Simulation summary

| Formula | Space group | Functional | Result |
|---|---|---|---|
| In<sub>5</sub>Bi<sub>3</sub> | I4/mcm | r2SCAN+rVV10 | stiffness matrix element C<sub>11</sub> 57.9 GPa; stiffness matrix element C<sub>12</sub> 48.4 GPa; stiffness matrix element C<sub>13</sub> 41.2 GPa; stiffness matrix element C<sub>33</sub> 55.0 GPa; stiffness matrix element C<sub>44</sub> 14.2 GPa; stiffness matrix element C<sub>66</sub> 3.3 GPa |
| Ag<sub>3</sub>Cu | I4/mmm | DFT (r2SCAN) | density ρ 10.12 g/cc; average distance from each atom to its closest neighbor 2.819 Å; a 3.987 Å; unit cell dimension c 7.998 Å; average Ag-site bond length (12 nearest neighbors) 2.822 Å |